formula & symmetry & functional & remark & magnetic moment [μB per formula unit] \\
\hline
La2CoO4 & Cmce & DFT-PBEsol & other calculations of this phase find no net moment & 1.55 \\
TaNi2Pt8 & C2/m & DFT-r2SCAN & - & 2.73 \\
CdZnSn2As4 & I-4 & HSE06+D3 & - & 0.00 \\
Co₁₂Mo₂WNb & P6̄m2 & DFT-PBEsol & another spin order may be lower & 2.43 \\
CoS₂ (cobalt disulfide) & C2/m & DFT-PBEsol & the magnetic order is undecided & 0.2 \\
1T-titanium dibromide & - & rev-vdW-DF2 & - & 0.00 \\
SrCo2 & Fd-3m & DFT (LDA) & another spin order may be lower & 2.18 \\
Au₂Pd₉Cr & I4/mmm & TPSS & doubtful; another spin order may be lower & 3.28 \\
Bi₂Al₃V₃Sb & C2 & DFT (LDA) & another spin order may be lower & 1.25 \\
NpNaCsCl₆ & P3̄1c & r2SCAN+U & - & 3.00 \\
monoclinic MnCuO₂ & - & DFT-r2SCAN & - & 0.00 \\
stibnite antimony sulfide & Pnma & rev-vdW-DF2 & - & 0.00 \\
Ba₂FeTaO₆ (barium iron tantalate) & P4/mmm & DFT-PBEsol & other calculations of this phase find no net moment & 4.10 \\
CrTeS₄ & P2/m & r2SCAN+rVV10 & - & 0.00 \\
Cs₂As₂OF₁₀ & P2₁/m & DFT-HSE06 & - & 0.00 \\
MAX-phase GaV₂N & - & DFT-r2SCAN & - & 0.00 \\